In2Ga3P5 in R3m | PBEsol | volume of the conventional unit cell (hexagonal axes) 664.9 Å³ | number of formula units Z 3
CaZnSn intermetallic in P-6m2, No. 187 | r²SCAN | unit-cell volume (9 atoms) 228.5 Å³
LuRu in Pm-3m | r²SCAN | unit cell volume (2 atoms) 36.58 Å³ | volume per atom 18.29 Å³
potassium mercury sulfide K2HgS in Fm-3m, No. 225 | r²SCAN | unit cell volume (16 atoms) 467.2 Å³
Pt2AgCuAl4 intermetallic in Pmm2, No. 25 | PBEsol | cell volume V 117.2 Å³ | number of formula units Z 1 | volume per atom 14.65 Å³
MgSiN2 in P3m1, No. 156 | PBE | cell volume V (Z = 1) 44.38 Å³
MgSn4Se5 in C2/m | r²SCAN | volume of the conventional unit cell 525.9 Å³ | number of formula units Z 2 | volume per atom 26.30 Å³
zirconium tungsten cobalt silicide ZrWCoSi2 in F222, No. 22 | PBEsol | conventional cell volume 298.5 Å³ | number of atoms in the cell 20